First-principles data

K2Tl2Te2Se (C2/m) by r2SCAN+rVV10 -> occupied Te 5s band center relative to the Fermi level -10.76 eV, number of electrons in occupied 5p states per Te atom 4.6, occupied Te 5p band center relative to the Fermi level -2.00 eV, number of electrons in occupied 4p states per Se atom 4.8, occupied Se 4p band center relative to the Fermi level -2.09 eV
MgB4O7 (P6122), gap: HSE06, wavelength: 150, thickness: 500 by r2SCAN+rVV10 -> calculated Kane energy E_P of the lowest direct interband transition 0.00 eV
HfNb2TiO8 (C2, No. 5), neutral Nb vacancy, 36 atoms per supercell by r2SCAN meta-GGA (remark: doubtful) -> spin polarization near the Fermi level 5.69 %, cell spin magnetic moment 0.493 Bohr magnetons
MgSn2Se4 (C2/m, No. 12) by r2SCAN+rVV10 -> formation energy -0.65 eV per atom
AgC2S2O6F6 (P-1, No. 2) by r2SCAN+rVV10 -> exfoliation energy normalised by in-plane area 9.6 meV/Å², E_exfoliation 12 meV per atom, monolayer E_vac − E_VBM 7.42 eV, monolayer electron affinity 6.62 eV
ScZn3 (Pnma, No. 62) by r2SCAN meta-GGA -> unscreened plasma energy of the conduction electrons 3.91 eV, minimum unscreened plasma energy over polarizations 3.09 eV, lowest plasmon excitation energy 13.36 eV, plasmonic quality factor −ε_1/ε_2 at 633 nm 0.15, solar absorptance α_s (opaque) 39 %, visible light transmission (VLT) through a 10 nm film 21 %
Zr3S3Se2Te (P3m1), -2.4% biaxial strain in the (0001) plane by HSE06+D3(BJ) -> V/N 22.4 Å³ per atom
Ag2GeS3(010) [Cmc21]/MoSe2(0001) [P63/mmc] heterojunction by r2SCAN+rVV10 with HSE06 band edges -> hole barrier from Ag2GeS3 into MoSe2 -0.698 eV, electron barrier from MoSe2 into Ag2GeS3 -0.479 eV